Task: estimate the r2SCAN result for Ca2 Na3 O6 Ta1 (Fddd).
Answer: constant-volume heat capacity at 50 K 29 J/(mol K), constant-volume heat capacity at 100 K 98 J/(mol K), constant-volume heat capacity at 200 K 198 J/(mol K), constant-volume heat capacity at 298 K 244 J/(mol K), constant-volume heat capacity at 600 K 283 J/(mol K) and constant-volume heat capacity at 1000 K 293 J/(mol K)

Q: What does r2SCAN give for Cu7 Mg2 Y3 (R-3m)?
A: The energy above hull (E_hull) is 95 meV/atom, the energy of cohesion is 3.72 eV atom⁻¹, the DOS(EF) is 0.63 per eV per atom, the bare Sommerfeld coefficient is 17.8 mJ/(mol K²) and the volumetric mass density is 6.16 g/cm3.

Task: estimate the r²SCAN+rVV10 result for Ca2As (Fm-3m).
Answer: energy above hull (E_hull) 75 meV/atom, energy of cohesion 3.60 eV atom⁻¹, DOS(EF) 0.39 per eV per atom, bare Sommerfeld coefficient 2.79 mJ/(mol K²) and volumetric mass density 3.07 g/cm3

Q: What does r²SCAN+rVV10 give for Ca2 Ir1 Ni1 (R3m)?
A: The energy above hull (E_hull) is 96 meV/atom, the energy of cohesion is 4.45 eV atom⁻¹, the DOS(EF) is 0.90 per eV per atom, the bare Sommerfeld coefficient is 8.48 mJ/(mol K²), the volumetric mass density is 5.19 g/cm3 and the energy of formation including the spin-orbit interaction is -0.208 eV atom⁻¹.